Calculated properties

1. TiNbSnC in P-6m2: HSE06 unit cell volume 120.4 Å³, number of atoms in the cell 8
2. FeCr₂Se₄ in C2/m: r2SCAN unit cell volume (14 atoms) 272.0 Å³, volume per atom 19.43 Å³
3. BaPt₃Si₂ in P6/mmm: PET-OMat-S (machine-learned potential) unit cell volume 113.5 Å³, number of formula units Z 1, volume per atom 18.91 Å³
4. LaTi₂Al₂₀ in Fd-3m: PBE+D3 unit cell volume 3084 Å³, number of atoms in the cell 184
5. Mg₆Ti₂NbPb₃ in C2/m: PBEsol unit cell volume (24 atoms) 483.5 Å³
6. MnAu₆Cd₂ in C2/m: PBEsol (remark: not the ground state) unit cell volume (18 atoms) 308.7 Å³, volume per atom 17.15 Å³
7. MnFeNi₆ in Pmm2: MACE-MPA-0 (machine-learned potential) unit cell volume 90.05 Å³, number of atoms in the cell 8
8. CaYCo₂Ge₂ in C2/m: N12 unit cell volume 213.0 Å³, number of atoms in the cell 12
9. GaAlN₂ in P4/mmm: PET-OMat-S (machine-learned potential) unit cell volume 36.38 Å³, number of atoms in the cell 4
10. MgNbCo₂ in Fm-3m: LDA unit cell volume 205.6 Å³, number of formula units Z 4
11. MgHg₃S₃Te in Pmn2₁: r²SCAN+D4 unit cell volume 432.5 Å³, number of formula units Z 2, volume per atom 27.03 Å³
12. Y₆Zr₃N₈F₂ in P-1: r²SCAN+rVV10 unit cell volume (Z = 1) 274.0 Å³
13. Ti₂Zn₂NiCuAl₂ in P-4m2: PBEsol unit cell volume (Z = 1) 108.7 Å³, volume per atom 13.58 Å³
14. GeSc₂Se₂Te₂ in I-4m2: PBEsol unit cell volume (14 atoms) 350.7 Å³, volume per atom 25.05 Å³
15. Pd₂Si₃ in P-4c2: PBEsol unit cell volume (Z = 4) 301.9 Å³, volume per atom 15.09 Å³
16. Cu₃ZnV₄O₁₄ in P1: r²SCAN+U unit cell volume (Z = 1) 293.3 Å³
17. TlTaS₃ in Pnma: BLYP unit cell volume (20 atoms) 545.6 Å³
18. Cs₂Tb₆N₂Te₇ in C2/m: r²SCAN+rVV10 unit cell volume 1110 Å³, number of formula units Z 2
19. Sn₆SiO₈ in F-43m: r2SCAN unit cell volume 1111 Å³, number of formula units Z 4, volume per atom 18.52 Å³
20. Fe₃Ir₄Si in I4/mmm: HISS unit cell volume (Z = 2) 211.8 Å³, volume per atom 13.24 Å³
21. BaLa2Nb2WO12 in C2/c: r2SCAN unit cell volume 1071 Å³, number of atoms in the cell 72
22. V₃(PO₄)₄ in P2₁/c: r²SCAN+U unit cell volume 576.4 Å³, number of formula units Z 2
23. AgAlSnTe₄ in I-4: r2SCAN unit cell volume 475.3 Å³, number of formula units Z 2, volume per atom 33.95 Å³
24. NiIn2 in Cmcm: r2SCAN unit cell volume 232.0 Å³, number of formula units Z 4, volume per atom 19.33 Å³